Simulation summary

We ran MACE-MPA-0 (machine-learned potential) on Mg3Zn2O5 (I4/mmm) and found that its cell volume is 197.8 Å³ and its number of formula units Z is 2.

We ran SevenNet-l3i5+D3(BJ) (machine-learned potential) on GeGaSbSe (P3m1) and found that its cell volume (4 atoms) is 105.1 Å³.

We ran OFR2 on Y3C (R-3m) and found that its cell volume (hexagonal axes, Z = 3) is 300.7 Å³.

We ran DFT-PBEsol on CdMgTe2 (P-4m2) and found that its cell volume is 135.4 Å³ and its number of formula units Z is 1.